First-principles data

r2SCAN+rVV10 predicts that Fm-3m NaCl(100) on Ibam SiS2(010) has a work of separation per unit area of 0.239 J m⁻², a d_min (film–substrate) of 2.98 Å and a dipole-induced potential shift at the interface of 0.117 eV. r2SCAN+rVV10 predicts that tetragonal ZnSnSb2(110) deposited on tetragonal AgInTe2(110) has a work of separation per unit interface area of 1.02 J m⁻², a closest approach of atoms across the junction of 2.70 Å and a dipole-induced energy shift at the interface of -0.09 eV.